First-principles data

r2SCAN run on Pd7Al12 (No. 8), point defect He(i) finished: change of the cell's net moment with one He atom added = 0.00 μB